DFT results

When monoclinic SbAsF<sub>8</sub> (space group #11) is calculated with r2SCAN+rVV10 shifted to the HSE06 gap, the zero-frequency electronic refractive index is 1.52, the high-frequency dielectric constant is 2.31, the real part of the complex refractive index at 589 nm is 1.54, the birefringence Δn at long wavelengths is 0.066, the birefringence at a wavelength of 589 nm is 0.075 and the reciprocal dispersive power is 47.

When alpha-NaTiO(PO<sub>4</sub>) is calculated with r2SCAN shifted to the HSE06 gap, the zero-frequency electronic refractive index is 1.87, the high-frequency dielectric constant is 3.49, the real part of the complex refractive index at 589 nm is 1.91, the birefringence Δn at long wavelengths is 0.228, the birefringence at a wavelength of 589 nm is 0.254 and the reciprocal dispersive power is 27.

We ran r2SCAN shifted to the HSE06 gap on triclinic Ag2AlSbS4 (space group P1, #1) and found that its zero-frequency electronic refractive index is 2.70, its high-frequency dielectric constant is 7.26, its real part of the complex refractive index at 589 nm is 3.06, its birefringence Δn at long wavelengths is 0.349, its birefringence at a wavelength of 589 nm is 0.556 and its direct absorption onset at α = 1 μm⁻¹ is 2.19 eV.

We ran r2SCAN+rVV10 shifted to the HSE06 gap on triclinic C<sub>11</sub>H<sub>15</sub>NO<sub>3</sub> (space group #2) and found that its zero-frequency electronic refractive index is 1.69, its high-frequency dielectric constant is 2.86, its real part of the complex refractive index at 589 nm is 1.73, its birefringence Δn at long wavelengths is 0.260, its birefringence at a wavelength of 589 nm is 0.307 and its reciprocal dispersive power is 26.

We ran r2SCAN+rVV10 shifted to the HSE06 gap on tetragonal K<sub>6</sub>O<sub>2</sub>IBr (space group #123) and found that its zero-frequency electronic refractive index is 1.69, its high-frequency dielectric constant is 2.85, its real part of the complex refractive index at 589 nm is 1.76, its birefringence Δn at long wavelengths is 0.000, its birefringence at a wavelength of 589 nm is 0.000 and its direct absorption onset at α = 1 μm⁻¹ is 2.32 eV.

When monoclinic ZnMnSi<sub>2</sub>O<sub>6</sub> (space group #15) is calculated with r2SCAN+U shifted to the HSE06 gap, the zero-frequency electronic refractive index is 1.69, the high-frequency dielectric constant is 2.87, the real part of the complex refractive index at 589 nm is 1.71, the birefringence Δn at long wavelengths is 0.040, the birefringence at a wavelength of 589 nm is 0.042 and the reciprocal dispersive power is 60.

When tetragonal SrSiN<sub>2</sub> (space group #122) is calculated with r2SCAN shifted to the HSE06 gap, the zero-frequency electronic refractive index is 2.11, the high-frequency dielectric constant is 4.45, the real part of the complex refractive index at 589 nm is 2.16, the birefringence Δn at long wavelengths is 0.054, the birefringence at a wavelength of 589 nm is 0.058 and the reciprocal dispersive power is 32.

We ran r2SCAN shifted to the HSE06 gap on orthorhombic BiIn<sub>2</sub>SbO<sub>8</sub> (space group #65) and found that its zero-frequency electronic refractive index is 2.13, its high-frequency dielectric constant is 4.54, its real part of the complex refractive index at 589 nm is 2.34, its birefringence Δn at long wavelengths is 0.128, its birefringence at a wavelength of 589 nm is 0.130 and its direct absorption onset at α = 1 μm⁻¹ is 1.99 eV.

When C14H10BrMnN2O3S (space group P-1) is calculated with r2SCAN+rVV10 shifted to the HSE06 gap, the zero-frequency electronic refractive index is 1.92, the high-frequency dielectric constant is 3.70, the real part of the complex refractive index at 589 nm is 2.01, the birefringence Δn at long wavelengths is 0.331, the birefringence at a wavelength of 589 nm is 0.408 and the reciprocal dispersive power is 12.

When triclinic Zr<sub>2</sub>ON<sub>2</sub> (space group #1) is calculated with r2SCAN shifted to the HSE06 gap, the zero-frequency electronic refractive index is 2.57, the high-frequency dielectric constant is 6.59, the real part of the complex refractive index at 589 nm is 2.70, the birefringence Δn at long wavelengths is 0.034, the birefringence at a wavelength of 589 nm is 0.043 and the reciprocal dispersive power is 16.

We ran r2SCAN+rVV10 shifted to the HSE06 gap on monoclinic Cs<sub>3</sub>CePm<sub>2</sub>S<sub>6</sub> (space group #12) and found that its zero-frequency electronic refractive index is 2.02, its high-frequency dielectric constant is 4.07, its real part of the complex refractive index at 589 nm is 2.07, its birefringence Δn at long wavelengths is 0.061, its birefringence at a wavelength of 589 nm is 0.072 and its reciprocal dispersive power is 25.

We ran r2SCAN shifted to the HSE06 gap on tetragonal Mn<sub>2</sub>ScS<sub>4</sub> (space group #76) and found that its zero-frequency electronic refractive index is 2.88, its high-frequency dielectric constant is 8.29, its real part of the complex refractive index at 589 nm is 3.27, its birefringence Δn at long wavelengths is 0.124, its birefringence at a wavelength of 589 nm is 0.530 and its direct absorption onset at α = 1 μm⁻¹ is 1.35 eV.

We ran r2SCAN shifted to the HSE06 gap + SOC on hexagonal ordered W<sub>0.25</sub>Mo<sub>0.75</sub>Se<sub>2</sub> (space group #187) and found that its zero-frequency electronic refractive index is 3.56, its high-frequency dielectric constant is 12.7, its real part of the complex refractive index at 589 nm is 4.35, its birefringence Δn at long wavelengths is 0.744, its birefringence at a wavelength of 589 nm is 1.389 and its direct absorption onset at α = 1 μm⁻¹ is 1.70 eV.

We ran r2SCAN+rVV10 shifted to the HSE06 gap on rhombohedral NbSeS (space group #160) and found that its zero-frequency electronic refractive index is 4.43, its high-frequency dielectric constant is 19.6, its real part of the complex refractive index at 589 nm is 3.00, its birefringence Δn at long wavelengths is 1.836, its birefringence at a wavelength of 589 nm is 0.501 and its direct absorption onset at α = 1 μm⁻¹ is 0.70 eV.

When triclinic PbInF<sub>4</sub> (space group #2) is calculated with r2SCAN shifted to the HSE06 gap, the zero-frequency electronic refractive index is 1.79, the high-frequency dielectric constant is 3.21, the real part of the complex refractive index at 589 nm is 1.84, the birefringence Δn at long wavelengths is 0.025, the birefringence at a wavelength of 589 nm is 0.031 and the reciprocal dispersive power is 21.

When triclinic C<sub>16</sub>H<sub>15</sub>N<sub>3</sub>O<sub>6</sub> (space group #1) is calculated with r2SCAN+rVV10 shifted to the HSE06 gap, the zero-frequency electronic refractive index is 1.95, the high-frequency dielectric constant is 3.78, the real part of the complex refractive index at 589 nm is 2.14, the birefringence Δn at long wavelengths is 0.666, the birefringence at a wavelength of 589 nm is 0.971 and the reciprocal dispersive power is 3.4.

We ran r2SCAN+U shifted to the HSE06 gap on monoclinic LaV(PO<sub>4</sub>)<sub>2</sub> (space group #12) and found that its zero-frequency electronic refractive index is 1.76, its high-frequency dielectric constant is 3.08, its real part of the complex refractive index at 589 nm is 1.78, its birefringence Δn at long wavelengths is 0.056, its birefringence at a wavelength of 589 nm is 0.061 and its reciprocal dispersive power is 42.

When monoclinic Na<sub>3</sub>AlS<sub>3</sub> (space group #14) is calculated with r2SCAN shifted to the HSE06 gap, the zero-frequency electronic refractive index is 1.91, the high-frequency dielectric constant is 3.66, the real part of the complex refractive index at 589 nm is 1.97, the birefringence Δn at long wavelengths is 0.018, the birefringence at a wavelength of 589 nm is 0.021 and the reciprocal dispersive power is 23.

When Cs4PbSn3Cl12 (space group Im-3m) is calculated with r2SCAN+rVV10 shifted to the HSE06 gap, the zero-frequency electronic refractive index is 2.14, the high-frequency dielectric constant is 4.59, the real part of the complex refractive index at 589 nm is 2.36, the direct absorption onset at α = 1 μm⁻¹ is 1.50 eV, the computed absorption onset energy minus bandgap is 0.02 eV and the direct absorption onset at α = 10 μm⁻¹ is 2.52 eV.

We ran r2SCAN+rVV10 shifted to the HSE06 gap on orthorhombic GaRhSe<sub>3</sub> (space group #62) and found that its zero-frequency electronic refractive index is 3.04, its high-frequency dielectric constant is 9.24, its real part of the complex refractive index at 589 nm is 3.75, its birefringence Δn at long wavelengths is 0.215, its birefringence at a wavelength of 589 nm is 0.324 and its direct absorption onset at α = 1 μm⁻¹ is 2.18 eV.

When trigonal RbScPuCl<sub>6</sub> (space group #163) is calculated with r2SCAN+rVV10 shifted to the HSE06 gap, the zero-frequency electronic refractive index is 2.16, the high-frequency dielectric constant is 4.68, the birefringence Δn at long wavelengths is 0.637, the birefringence at a wavelength of 589 nm is 1.585, the direct absorption onset at α = 1 μm⁻¹ is 1.10 eV and the computed absorption onset energy minus bandgap is 0.02 eV.

We ran r2SCAN shifted to the HSE06 gap on rhombohedral MgMnIn<sub>4</sub>S<sub>8</sub> (space group #160) and found that its zero-frequency electronic refractive index is 2.45, its high-frequency dielectric constant is 6.00, its real part of the complex refractive index at 589 nm is 2.61, its birefringence Δn at long wavelengths is 0.032, its birefringence at a wavelength of 589 nm is 0.046 and its direct absorption onset at α = 1 μm⁻¹ is 2.43 eV.

When tetragonal RbKCa<sub>2</sub>As<sub>2</sub> (space group #99) is calculated with r2SCAN+rVV10 shifted to the HSE06 gap, the zero-frequency electronic refractive index is 2.36, the high-frequency dielectric constant is 5.58, the real part of the complex refractive index at 589 nm is 2.69, the birefringence Δn at long wavelengths is 0.034, the birefringence at a wavelength of 589 nm is 0.037 and the direct absorption onset at α = 1 μm⁻¹ is 2.40 eV.

We ran r2SCAN+rVV10 shifted to the HSE06 gap on trigonal W<sub>3</sub>MoSe<sub>4</sub>S<sub>4</sub> (space group #156) and found that its zero-frequency electronic refractive index is 3.47, its high-frequency dielectric constant is 12.0, its real part of the complex refractive index at 589 nm is 4.23, its birefringence Δn at long wavelengths is 0.731, its birefringence at a wavelength of 589 nm is 1.406 and its direct absorption onset at α = 1 μm⁻¹ is 1.83 eV.

We ran r2SCAN+rVV10 shifted to the HSE06 gap on Ba3(SH)4S (space group P-3m1) and found that its zero-frequency electronic refractive index is 1.86, its high-frequency dielectric constant is 3.47, its real part of the complex refractive index at 589 nm is 1.92, its birefringence Δn at long wavelengths is 0.035, its birefringence at a wavelength of 589 nm is 0.050 and its reciprocal dispersive power is 21.

We ran r2SCAN+rVV10 shifted to the HSE06 gap on C7H7Cl2CuN7 (space group P-1) and found that its zero-frequency electronic refractive index is 1.78, its high-frequency dielectric constant is 3.15, its real part of the complex refractive index at 589 nm is 1.82, its birefringence Δn at long wavelengths is 0.260, its birefringence at a wavelength of 589 nm is 0.271 and its reciprocal dispersive power is 20.

When Li5MnBr8 (space group Cmmm) is calculated with r2SCAN+U shifted to the HSE06 gap, the zero-frequency electronic refractive index is 2.02, the high-frequency dielectric constant is 4.08, the real part of the complex refractive index at 589 nm is 1.68, the birefringence Δn at long wavelengths is 0.247, the birefringence at a wavelength of 589 nm is 0.463 and the direct absorption onset at α = 1 μm⁻¹ is 1.65 eV.

We ran r2SCAN+rVV10 shifted to the HSE06 gap on orthorhombic Cs<sub>2</sub>Ag<sub>2</sub>TiTe<sub>4</sub> (space group #21) and found that its zero-frequency electronic refractive index is 2.54, its high-frequency dielectric constant is 6.46, its real part of the complex refractive index at 589 nm is 3.05, its birefringence Δn at long wavelengths is 0.046, its birefringence at a wavelength of 589 nm is 0.137 and its direct absorption onset at α = 1 μm⁻¹ is 2.17 eV.

When orthorhombic Ba<sub>3</sub>GeAs<sub>4</sub> (space group #62) is calculated with r2SCAN+rVV10 shifted to the HSE06 gap, the zero-frequency electronic refractive index is 3.55, the high-frequency dielectric constant is 12.6, the real part of the complex refractive index at 589 nm is 3.44, the birefringence Δn at long wavelengths is 0.647, the birefringence at a wavelength of 589 nm is 1.618 and the direct absorption onset at α = 1 μm⁻¹ is 1.20 eV.

We ran r2SCAN+U shifted to the HSE06 gap on orthorhombic Sr<sub>2</sub>MnGaO<sub>5</sub> (space group #46) and found that its zero-frequency electronic refractive index is 1.94, its high-frequency dielectric constant is 3.77, its real part of the complex refractive index at 589 nm is 2.00, its birefringence Δn at long wavelengths is 0.094, its birefringence at a wavelength of 589 nm is 0.127 and its reciprocal dispersive power is 21.

We ran r2SCAN shifted to the HSE06 gap + SOC on tetragonal SrYbI<sub>2</sub>F<sub>2</sub> (space group #99) and found that its zero-frequency electronic refractive index is 1.87, its high-frequency dielectric constant is 3.50, its real part of the complex refractive index at 589 nm is 1.92, its birefringence Δn at long wavelengths is 0.074, its birefringence at a wavelength of 589 nm is 0.084 and its direct absorption onset at α = 1 μm⁻¹ is 2.99 eV.

When orthorhombic Ca<sub>2</sub>ZrO<sub>4</sub> (space group #55) is calculated with r2SCAN shifted to the HSE06 gap, the zero-frequency electronic refractive index is 1.91, the high-frequency dielectric constant is 3.66, the real part of the complex refractive index at 589 nm is 1.94, the birefringence Δn at long wavelengths is 0.042, the birefringence at a wavelength of 589 nm is 0.046 and the reciprocal dispersive power is 43.